When Mn on W's site in SrWON2 (P1) (site 1a at 0.1 0.16 0.61) is calculated with HSE (remark: further charges may be stable), the transition level above valence band (-1/-2) is 0.66 eV and the transition level below conduction band (-1/-2) is 0.75 eV. When Ag on Zn's site in Ag2ZnSiS4 (Pc) is calculated with r2SCAN with HSE06 band edges (remark: further charges may be stable), the transition level above valence band (0/-1) is 0.72 eV and the transition level below conduction band (0/-1) is 2.23 eV.